Calculated properties

DFT-r2SCAN gives La2RhN3 [Immm] a D(EF) of 0.35 per eV per atom.
DFT-r2SCAN gives Mg7In12Ga [R-3] a D(EF) of 0.42 per eV per atom.
DFT-r2SCAN predicts that La3Pd2In3 [C2/m] has a D(EF) of 0.59 per eV per atom.
DFT-r2SCAN predicts that Pd8AuAs2 [C2/m] has a D(EF) of 0.41 per eV per atom.
r2SCAN+U gives Fe3Sb(PO4)4 [Pm] a D(EF) of 0.11 per eV per atom.
DFT-r2SCAN predicts that Ba6Os2ON6 [R-3] has a D(EF) of 0.26 per eV per atom.
DFT-r2SCAN predicts that ZrPd6Cu [P4/mmm] has a D(EF) of 0.65 per eV per atom.
DFT-r2SCAN predicts that HfZr2Ru5B2 [P4/mbm] has a D(EF) of 0.54 per eV per atom.
DFT-r2SCAN gives YScRu [I4mm] a D(EF) of 0.38 per eV per atom.
DFT-r2SCAN gives Nb6NiAl2 [P-62m] a D(EF) of 0.70 per eV per atom.
DFT-r2SCAN gives CuZn6Ga [P4/mmm] a D(EF) of 0.28 per eV per atom.
DFT-r2SCAN predicts that ScNb2Ru3 [P4/mmm] has a D(EF) of 0.56 per eV per atom.